Computed values

With DFT-r2SCAN, we obtain for BaInNi₂Sn (P4/nmm) a Ba 5p orbital occupancy per atom of 5.9, a barycentre of the filled part of the Ba 5p band referenced to the Fermi energy of -13.31 eV, a Ni 3d orbital occupancy per atom of 9.0, a barycentre of the filled part of the Ni 3d band referenced to the Fermi energy of -1.48 eV, an In 5s orbital occupancy per atom of 1.3 and a barycentre of the filled part of the In 5s band referenced to the Fermi energy of -5.45 eV.
With r2SCAN+rVV10 shifted to the HSE06 gap, we obtain for Ag₂Ba₂Te₃ (C2/m) a refractive index in the long-wavelength limit of 2.70, an ion-clamped dielectric constant of 7.28, a n(589 nm) of 3.10, a birefringence Δn at long wavelengths of 0.112, a birefringence at 589 nm of 0.176 and a photon energy at which the direct absorption coefficient reaches 1 μm⁻¹ of 2.17 eV.
Calculations on Fe₂La₂LiO₁₂Po₂ (P3) with r2SCAN+U yield an energy above the ground-state hull of 78 meV per atom, a ρ of 6.37 g/cm3 and a formation energy with SOC of -1.902 eV per atom.
With DFT-r2SCAN, we obtain for Ba₅O₂₁Tm₈Zn₄ (I4/m) a heat of formation of -3.23 eV per atom.